At the r²SCAN level, LuIr3B2 [P6/mmm] shows a cell volume V (6 atoms) of 78.96 Å³.

According to GGA-PBEsol, PaN2 [C2/m] has a cell volume V of 155.2 Å³ and a number of atoms in the cell of 12.

At the BLYP level, D022 VNi3 shows a cell volume V of 93.78 Å³ and a number of atoms in the cell of 8.

At the GGA-PBE level, CuPt-ordered Ga2PAs [R3m] shows a unit cell volume (hexagonal axes) of 269.4 Å³ and a number of formula units Z of 3.

At the PET-OMat-S (machine-learned potential) level, CuPt-ordered In2PAs [R3m] shows a volume of the conventional unit cell (hexagonal axes) of 336.4 Å³ and a number of formula units Z of 3.

At the PET-MAD-S 1.6 (machine-learned potential) level, Ba2InO4 [I4/mmm] shows a unit cell volume (Z = 2) of 240.3 Å³.

According to GGA-PBE, ZrTa2Mn3Si6 [Immm] has a conventional cell volume (Z = 4) of 662.4 Å³ and a volume per atom of 13.80 Å³.

According to r2SCAN+U, MgNiCo3O8 [R-3m] has a volume of the unit cell (hexagonal axes, 39 atoms) of 405.2 Å³.

According to PET-MAD-S 1.6 (machine-learned potential), B2PN [I-42d] has a cell volume (16 atoms) of 138.0 Å³ and a volume per atom of 8.622 Å³.

At the r²SCAN level, Hf2ZrZn3Al6 [C2/m] shows a cell volume of 395.1 Å³ and a number of formula units Z of 2.

At the r2SCAN+rVV10 level, C12H10Br2 [C2/c] shows a volume of the unit cell (96 atoms) of 999.4 Å³.

At the r2SCAN+D3(BJ) level, CH4N2S [P21212] shows a conventional cell volume of 166.1 Å³, a number of formula units Z of 2 and a volume per atom of 10.38 Å³.

According to HSE, double perovskite Sr2AlNbO6 has a unit-cell volume of 469.1 Å³, a number of formula units Z of 4 and a volume per atom of 11.73 Å³.

At the r²SCAN level, Sr2Rh5B4 [Fmmm] shows a unit cell volume (Z = 4) of 627.4 Å³.

According to GGA-PBEsol, BaYb2NiO5 [Immm] (remark: doubtful: the pseudopotential, basis or grid may have caused an error) has a volume of the conventional unit cell (18 atoms) of 229.0 Å³.

According to PET-OMat-S (machine-learned potential), SrNiPt3S5O3 [Cm] has a volume of the unit cell of 536.6 Å³ and a number of atoms in the cell of 26.

At the rev-vdW-DF2 level, La2S2Te [R3m] shows a unit-cell volume (hexagonal axes, 15 atoms) of 472.9 Å³.

At the r2SCAN-L level, A15 Cr3Pt [Pm-3n] shows a conventional cell volume of 100.1 Å³, a number of formula units Z of 2 and a volume per atom of 12.51 Å³.

At the r²SCAN level, ZnPdCl5 [C2/c] shows a cell volume V (28 atoms) of 654.6 Å³.

At the r²SCAN level, ScNiAl [Cmcm] shows a cell volume (24 atoms) of 368.4 Å³.

According to GGA-PBEsol, PtNi4 [I4/m] has a unit cell volume (10 atoms) of 114.1 Å³.

According to GFN1-xTB (tight binding), SiSn [P-3m1] has a unit cell volume of 105.6 Å³, a number of formula units Z of 2 and a volume per atom of 26.39 Å³.

At the GGA-PBEsol level, SnHg2SeTe2 [P-3m1] shows a unit-cell volume of 159.7 Å³, a number of formula units Z of 1 and a volume per atom of 26.62 Å³.

At the r2SCAN+rVV10 level, (As4S6)(S8)3 [R3] shows a volume of the conventional unit cell (hexagonal axes) of 2823 Å³ and a number of formula units Z of 3.

According to r²SCAN, AcAlF6 [R-3] has a unit-cell volume (hexagonal axes, Z = 3) of 290.6 Å³ and a volume per atom of 12.11 Å³.

At the r²SCAN level, Sc3MgC [Pm-3m] shows a conventional cell volume of 98.15 Å³ and a number of formula units Z of 1.

At the r²SCAN level, Cs2HfBrCl5 [Cm] shows a volume of the unit cell of 580.0 Å³, a number of formula units Z of 2 and a volume per atom of 32.22 Å³.

According to RPBE, YRh2 [Fd-3m] has a conventional cell volume of 439.4 Å³ and a number of atoms in the cell of 24.

According to r²SCAN, D019 Ti3Ga has a cell volume V (Z = 2) of 129.2 Å³.

According to PET-MAD-S 1.6+D3(BJ) (machine-learned potential), LiAgTeBr6 [R3] has a volume of the unit cell (hexagonal axes) of 766.7 Å³, a number of atoms in the cell of 27 and a volume per atom of 28.40 Å³.

At the GGA-PBE level, YScAl2N4 [Cmmm] shows a unit cell volume of 178.9 Å³, a number of formula units Z of 2 and a volume per atom of 11.18 Å³.

According to r²SCAN, Sc6GeS3 [C2/m] has a unit-cell volume of 413.2 Å³, a number of atoms in the cell of 20 and a volume per atom of 20.66 Å³.